[HSE06] cubic Zn2CuAs [Fm-3m]: volume of the conventional unit cell (16 atoms) = 254.4 Å³
[PBEsol] tetragonal Hf2ZrSiO8 [P-42m]: volume of the conventional unit cell (Z = 1) = 123.7 Å³